Calculated properties

formula, symmetry, theory, remark, result
MoFeSi, F-43m, r2SCAN meta-GGA, without LO-TO splitting, highest zone-center phonon 361 cm-1
Na2Cu2(P2O7)F2, C2/c, r2SCAN meta-GGA, -, hole mass (along c) 3.8 m_e; hole mass (along b) 7.3 m_e
Dy3GaO6, Cmc21, r2SCAN meta-GGA, -, rms displacement along one axis at 298 K (Dy) 0.063 Å; rms displacement along one axis at 298 K (Ga) 0.066 Å; rms displacement along one axis at 298 K (O) 0.075 Å
BaSn2O3, C2/c, r2SCAN meta-GGA, -, shear modulus 18.4 GPa; Young's modulus 48.3 GPa; Poisson ratio 0.31; density 5.60 g/cm³; hydrostatic bulk modulus 42.5 GPa; universal anisotropy index 0.57